Simulation summary

compound & symmetry & system & theory & result \\
\hline
PrMg$_2$Cu$_9$ & P6$_3$/mmc, #194 & - & r²SCAN & L* 84; CIELAB a* 7; CIE b* 6; chroma in the CIE L*a*b* colour space 9 \\
BaSrH$_3$I & C2/m, #12 & constrained to the BaSrH$_3$Br lattice & HSE06 & theoretical minimum direct band gap 3.062 eV \\